DFT results

When R-3m KTbS<sub>2</sub> (10-14) on F-43m boron arsenide (110) is calculated with r2SCAN+rVV10 with HSE06 band edges (remark: 4f levels left out), the valence band lineup (KTbS<sub>2</sub> measured from BAs) is -0.726 eV and the conduction band lineup (KTbS<sub>2</sub> measured from BAs) is 0.660 eV.
When F-43m LiAlGe (110) on F-43m aluminum antimonide (110) is calculated with r2SCAN+rVV10 with HSE06 band edges, the valence band lineup (LiAlGe measured from AlSb) is 0.570 eV and the conduction band lineup (LiAlGe measured from AlSb) is -0.660 eV.
When Fm-3m calcium fluoride (111) on R-3c tellurium trioxide (10-11) is calculated with r2SCAN+rVV10 with HSE06 band edges, the valence band lineup (CaF<sub>2</sub> measured from TeO<sub>3</sub>) is -0.437 eV and the conduction band lineup (CaF<sub>2</sub> measured from TeO<sub>3</sub>) is 5.91 eV.
When I-42d ZnSiAs2(110) on P-4m2 AlInP2(112) [zincblende (110)], fit 3 is calculated with r2SCAN+rVV10 with HSE06 band edges (remark: not checked against measurements), the valence band lineup (ZnSiAs<sub>2</sub> measured from AlInP<sub>2</sub>) is 0.56 eV and the conduction band lineup (ZnSiAs<sub>2</sub> measured from AlInP<sub>2</sub>) is 0.07 eV.
We ran r2SCAN+rVV10 with HSE06 band edges on I-42d copper gallium diselenide (110) on F-43m boron phosphide (110) and found that its valence band lineup (CuGaSe<sub>2</sub> measured from BP) is -0.18 eV and its conduction band lineup (CuGaSe<sub>2</sub> measured from BP) is -0.76 eV.
We ran r2SCAN+rVV10 with HSE06 band edges on Pnma strontium stannate (001) on P4<sub>2</sub>/mnm tin dioxide (100) and found that its valence band lineup (SrSnO<sub>3</sub> measured from SnO<sub>2</sub>) is -0.335 eV and its conduction band lineup (SrSnO<sub>3</sub> measured from SnO<sub>2</sub>) is 0.386 eV.
We ran r2SCAN+rVV10 with HSE06 band edges on C2/c GdNbO4(110) on P-3m1 Nd2O2Se(01-11) (remark: 4f levels left out) and found that its valence band lineup (GdNbO<sub>4</sub> measured from Nd<sub>2</sub>O<sub>2</sub>Se) is -2.18 eV and its conduction band lineup (GdNbO<sub>4</sub> measured from Nd<sub>2</sub>O<sub>2</sub>Se) is 0.02 eV.
When I-42d ZnCN2(110) on I-42d CuGaSe2(101) is calculated with r2SCAN+rVV10 with HSE06 band edges, the valence band lineup (ZnCN<sub>2</sub> measured from CuGaSe<sub>2</sub>) is -2.00 eV and the conduction band lineup (ZnCN<sub>2</sub> measured from CuGaSe<sub>2</sub>) is 1.56 eV.
When Fd-3m gadolinium stannate (110) on Fm-3m calcium fluoride (110) is calculated with r2SCAN+rVV10 with HSE06 band edges (remark: 4f levels left out), the valence band lineup (Gd<sub>2</sub>Sn<sub>2</sub>O<sub>7</sub> measured from CaF<sub>2</sub>) is 2.32 eV and the conduction band lineup (Gd<sub>2</sub>Sn<sub>2</sub>O<sub>7</sub> measured from CaF<sub>2</sub>) is -2.61 eV.
We ran r2SCAN+rVV10 with HSE06 band edges on Fm-3m PbTe(100) on Pa-3 RuTe2(100) and found that its valence band lineup (PbTe measured from RuTe<sub>2</sub>) is 0.0648 eV and its conduction band lineup (PbTe measured from RuTe<sub>2</sub>) is -0.251 eV.
We ran r2SCAN+rVV10 with HSE06 band edges on P63mc AlN(10-10) on P41212 TeO2(101) and found that its valence band lineup (AlN measured from TeO<sub>2</sub>) is 0.39 eV and its conduction band lineup (AlN measured from TeO<sub>2</sub>) is 1.91 eV.
We ran r2SCAN+rVV10 with HSE06 band edges on P4/nmm LaCuOS(001) on Pbca ZnSb(100) and found that its valence band lineup (LaCuOS measured from ZnSb) is -0.227 eV and its conduction band lineup (LaCuOS measured from ZnSb) is 1.97 eV.
When P6<sub>3</sub>mc cadmium sulfide (11-20) on C222<sub>1</sub> Y<sub>3</sub>TaO<sub>7</sub> (110) is calculated with r2SCAN+rVV10 with HSE06 band edges, the valence band lineup (CdS measured from Y<sub>3</sub>TaO<sub>7</sub>) is 1.12 eV and the conduction band lineup (CdS measured from Y<sub>3</sub>TaO<sub>7</sub>) is -1.76 eV.
We ran r2SCAN+rVV10 with HSE06 band edges on P31c germanium nitride (10-10) on I-42d cadmium tin phosphide (110) and found that its valence band lineup (Ge<sub>3</sub>N<sub>4</sub> measured from CdSnP<sub>2</sub>) is -1.50 eV and its conduction band lineup (Ge<sub>3</sub>N<sub>4</sub> measured from CdSnP<sub>2</sub>) is 1.13 eV.
When P-3m1 neodymium oxide (01-11) on P3<sub>2</sub>21 silica (10-10) is calculated with r2SCAN+rVV10 with HSE06 band edges (remark: 4f levels left out), the valence band lineup (Nd<sub>2</sub>O<sub>3</sub> measured from SiO<sub>2</sub>) is 1.45 eV and the conduction band lineup (Nd<sub>2</sub>O<sub>3</sub> measured from SiO<sub>2</sub>) is -1.14 eV.
We ran r2SCAN+rVV10 with HSE06 band edges on I-42m Cu<sub>2</sub>CdSiTe<sub>4</sub> (001) on Fm-3m germanium telluride (100) and found that its valence band lineup (Cu<sub>2</sub>CdSiTe<sub>4</sub> measured from GeTe) is -0.44 eV and its conduction band lineup (Cu<sub>2</sub>CdSiTe<sub>4</sub> measured from GeTe) is 0.42 eV.